Task: estimate the r2SCAN+U result for Li5Ni3Mn2O10 (P-1).
Answer: E_f -1.85 eV atom⁻¹

Task: estimate the r²SCAN result for LiTl₂CrF₆ (R-3m, no. 166).
Answer: E_f -2.71 eV atom⁻¹

Q: What does r²SCAN give for Cu₂HgSiSe₄ (I-42m, no. 121)?
A: The E_f is -0.35 eV atom⁻¹.

Q: What does MACE-MPA-0 (machine-learned potential) give for Ta6PdPt (Pm-3)?
A: The E_f is -0.31 eV atom⁻¹.

Task: estimate the r²SCAN result for CrMn₂₂C₆ (Fm-3m, no. 225).
Answer: E_f 0.04 eV atom⁻¹

Task: estimate the MS-PBEl result for ZrBiSe (Immm).
Answer: E_f -0.78 eV atom⁻¹

Task: estimate the r²SCAN result for SrAl₂Sb₂O₇ (R32, no. 155).
Answer: E_f -2.53 eV atom⁻¹

Task: estimate the GGA-PBEsol result for ordered Mg₀.₅Cd₀.₅Te (Amm2, no. 38).
Answer: E_f -0.55 eV atom⁻¹

Task: estimate the r²SCAN result for MnAlN₂ (I-42d, no. 122).
Answer: E_f -0.92 eV atom⁻¹

Task: estimate the RPA@r2SCAN result for CsAgF₂ (R-3m, no. 166).
Answer: E_f -1.91 eV atom⁻¹

Task: estimate the r2SCAN+rVV10 result for K₂AcBiTe₄ (P2/m, no. 10).
Answer: E_f -1.23 eV atom⁻¹

Task: estimate the OFR2 result for Zn2SnSe4 (P-42m).
Answer: E_f -0.57 eV atom⁻¹

Task: estimate the r²SCAN result for LaFeSn (P4/nmm, no. 129).
Answer: E_f -0.38 eV atom⁻¹

Task: estimate the r2SCAN+rVV10 result for BaSn₄Bi₂ (C2/m, no. 12).
Answer: E_f -0.21 eV atom⁻¹

Q: What does r²SCAN give for ordered Ta₂Ga₀.₅Al₀.₅ (P4/mcc, no. 124)?
A: The E_f is -0.26 eV atom⁻¹.

Task: estimate the r2SCAN+rVV10 result for Cs7Zn12InSe16 (P1).
Answer: E_f -1.04 eV atom⁻¹

Task: estimate the r²SCAN result for Pb₄CdSnSe₆ (P-3m1, no. 164).
Answer: E_f -0.63 eV atom⁻¹

Q: What does LAK give for Ta₂As (P-62m, no. 189)?
A: The E_f is -0.28 eV atom⁻¹.

Task: estimate the r²SCAN result for LiDy2VO6 (Pm).
Answer: E_f -3.16 eV atom⁻¹

Q: What does GGA-PBEsol give for ordered InP₀.₄As₀.₂Sb₀.₄ (I-4m2, no. 119)?
A: The E_f is -0.11 eV atom⁻¹.

Q: What does r²SCAN give for HoReB4 (Pbam)?
A: The E_f is -0.67 eV atom⁻¹.

Task: estimate the LDA result for Au₄In₂Sn₃BiSb₂ (I-42m, no. 121).
Answer: E_f -0.04 eV atom⁻¹

Q: What does HSE06+D3(BJ) give for SbPS (P4/nmm, no. 129)?
A: The E_f is 0.06 eV atom⁻¹.

Task: estimate the r²SCAN result for Zr₂Pt₂InBi (I-42d, no. 122).
Answer: E_f -0.97 eV atom⁻¹

Q: What does r2SCAN+rVV10 give for MgZrSe3 (P63/mmc)?
A: The E_f is -1.30 eV atom⁻¹.

Q: What does r²SCAN give for CuAuSn (I4/mmm, no. 139)?
A: The E_f is -0.06 eV atom⁻¹.

Task: estimate the r²SCAN result for SrRh₂Bi₂ (P2₁/m, no. 11).
Answer: E_f -0.47 eV atom⁻¹

Task: estimate the r²SCAN result for HfZr4O (Cc).
Answer: E_f -0.99 eV atom⁻¹

Q: What does LDA give for V₅GaAl₂ (I4/mmm, no. 139) (remark: doubtful: it includes the strain energy of another functional's geometry)?
A: The E_f is -0.17 eV atom⁻¹.

Q: What does r²SCAN give for ZrV₂Pd₄As₄ (Pm, no. 6)?
A: The E_f is -0.59 eV atom⁻¹.

Q: What does SCAN give for tetragonal CsPb2Br5 (I4/mcm)?
A: The E_f is -1.27 eV atom⁻¹.

Task: estimate the PET-MAD-S 1.6 (machine-learned potential) result for La₂Cu₆In (P-3m1, no. 164).
Answer: E_f -0.17 eV atom⁻¹